DFT results

With r2SCAN-L, we obtain for Ti3V3Pt2 (R32) a unit-cell volume (hexagonal axes) of 355.7 Å³ and a number of atoms in the cell of 24.
With r2SCAN+D3(BJ), we obtain for BaSrBiF (P4/nmm) a unit-cell volume (8 atoms) of 259.3 Å³.
Calculations on trigonal GaAl2PAs2 (P3m1, No. 156) with SevenNet-0+D3(BJ) (machine-learned potential) yield a unit-cell volume (Z = 1) of 131.3 Å³ and a volume per atom of 21.88 Å³.
With PET-OMAD-S (machine-learned potential), we obtain for orthorhombic Mg14SiGeN12 (I222, No. 23) a unit-cell volume of 648.0 Å³ and a number of formula units Z of 2.
Calculations on cubic UPd4Au (F-43m, No. 216) with DFT (PBE) yield a unit-cell volume (24 atoms) of 424.1 Å³ and a volume per atom of 17.67 Å³.
With DFT (r2SCAN), we obtain for trigonal Ti6N (P-31m, No. 162) a unit-cell volume (7 atoms) of 107.7 Å³.
With DFT (r2SCAN), we obtain for Hg2ZnTe3 (Cc) a unit-cell volume of 789.8 Å³ and a number of formula units Z of 4.
Calculations on Tm3Pt4Ge4 (Immm) with DFT (PBE) yield a unit-cell volume (Z = 2) of 407.4 Å³ and a volume per atom of 18.52 Å³.
Calculations on zircon-type YPO4 with hybrid DFT (HSE06) yield a unit-cell volume of 287.0 Å³ and a number of atoms in the cell of 24.
Calculations on orthorhombic Sn3PbO8 (Immm, No. 71) with DFT (PBEsol) yield a unit-cell volume of 304.3 Å³, a number of atoms in the cell of 24 and a volume per atom of 12.68 Å³.
Calculations on monoclinic BiSb24As7S48 (Cm, No. 8) with DFT (r2SCAN) yield a unit-cell volume of 4075 Å³ and a number of formula units Z of 2.
With DFT (r2SCAN), we obtain for cubic InSnBi (F-43m, No. 216) a unit-cell volume of 387.5 Å³ and a number of formula units Z of 4.